{"compound": "triclinic ScTi9N9", "space_group": "P-1, No. 2", "method": "r²SCAN+DMFT at 600 K with no U on the anions, paramagnetic, from the conductivity under 0.5 eV", "DMFT plasma frequency from the optical conductivity below 0.5 eV [eV]": 4.79}